DFT results

3R-NbS2 (R3m); r2SCAN+rVV10; elastic shear modulus: 31 GPa; E: 78 GPa
RbHg5Br11 (C2/m); r2SCAN+rVV10; energy above the hull (EAH): 1 meV atom⁻¹; cohesion energy: 1.95 eV atom⁻¹; crystallographic density Dx: 6.09 g cm⁻³; DFT+SOC formation energy: -0.718 eV atom⁻¹
Mg3MnSe4 (P-43m); HSE06; calculated energy band gap: 3.30 eV
Zn3Sn3P4 (R3m, No. 160); r2SCAN+rVV10; crystallographic density Dx: 5.37 g cm⁻³; formation energy with respect to competing phases: 124 meV atom⁻¹; cohesion energy: 3.06 eV atom⁻¹; electronic DOS g(EF): 0.17 per eV per atom
GaAl4P5 (Imm2); r2SCAN + SOC; ni at 900 K: 9.1e+14 cm⁻³
MgB2O4 (C2/c, No. 15), temperature: 300; Boltzmann equation in PET-MAD, on a structure that the potential relaxed and DFT didn't; mean lattice thermal conductivity κL at 300 K (BTE, machine learning potential): 18.02 W/(m·K); largest principal value of the lattice thermal conductivity tensor at 300 K (machine learning interatomic potential, phonon BTE): 26.49 W/(m·K); MLIP-BTE phonon thermal conductivity at 300 K, minimised over all directions: 10.79 W/(m·K); κL anisotropy (max/min) at 300 K from the phonon BTE with an ML potential: 2.45; mean lattice contribution to the thermal conductivity at 300 K with all elements monoisotopic (Boltzmann equation, machine-learnt potential): 18.50 W/(m·K); average phonon linewidth-to-frequency ratio at 300 K from the Boltzmann transport equation with a machine-learned interatomic potential: 1.00 %
Sc2Co7 (C2/m, No. 12); r²SCAN; intraband plasma frequency: 3.93 eV; rms Fermi velocity ⟨v_F²⟩^(1/2): 2.93 ×10⁵ m/s; figure of merit ρ0λ: 12.6 ×10⁻¹⁶ Ω m²; smallest principal plasma frequency: 3.75 eV; plasma frequency along the direction where it is highest: 4.26 eV; resistivity–mean free path product along the best axis: 11.0 ×10⁻¹⁶ Ω m²
Zr2Ti4Zn3N3 (C2/c); r²SCAN; volume magnetization μ0M: 0.058 T; electron spin polarisation at εF: 16 %
Pd5HgP (P4/mmm, No. 123); r²SCAN; intraband plasma frequency: 4.79 eV; rms Fermi velocity ⟨v_F²⟩^(1/2): 6.25 ×10⁵ m/s; figure of merit ρ0λ: 14.1 ×10⁻¹⁶ Ω m²; smallest principal plasma frequency: 4.74 eV; plasma frequency along the direction where it is highest: 4.82 eV; resistivity–mean free path product along the best axis: 13.0 ×10⁻¹⁶ Ω m²
CuAl2AsSe2 (I-4m2, No. 119), in the unit cell of CuAl2PSe2; M06-2X; calculated energy band gap: 4.50 eV
K2Li2PaSe4 (C2/m, No. 12); r2SCAN+rVV10; Pugh's ductility index (B/G): 1.79; P-wave velocity VP: 3.53 km/s; transverse elastic wave velocity vt: 2.00 km/s; Debye sound velocity vD: 2.22 km/s; θD: 223 K; minimum lattice thermal conductivity: 0.48 W/(m·K)
Y2IrInC (P4/mmm, No. 123); r²SCAN; worst-axis resistivity scaling figure of merit ρ0 × λ: 15.8 ×10⁻¹⁶ Ω m²